DFT results

Calculations on NbRuNiSi2 (I-4m2) with PET-OMat-S (machine-learned potential) yield a unit-cell volume (10 atoms) of 140.5 Å³ and a volume per atom of 14.05 Å³.